DFT results

HSE06 run on TiPtCuAl (F4̄3m), Hᵢ[0] center, 32-atom cell, chemical potentials of the pure elements (remark: doubtful: it includes the strain energy of another functional's geometry) finished: energy of formation = 0.7 eV
r²SCAN+rVV10+SOC run on MgTlBiCl₆ (P312), (112̄0) plane strained biaxially by -2.4% finished: strain energy Es = 1.807 meV/atom, average in-plane normal stress (+ tensile, − compressive) = -0.395 GPa
r²SCAN+U run on MnCrWO6 (P-1) finished: mean Bader effective charge QB of Mn = 1.91 e, mean Bader effective charge QB of Cr = 1.89 e, mean Bader effective charge QB of W = 3.18 e, mean Bader effective charge QB of O = -1.16 e
HSE06 run on GeSb (C2/m) finished: theoretical 1L band gap = 1.74 eV